Bi₁₆O₂₅ in I4̄2m, No. 121; DFT (r2SCAN); spin splitting between the valence band edges: 0.12 eV; energy of the other spin channel's band edge above the conduction band minimum: 1.41 eV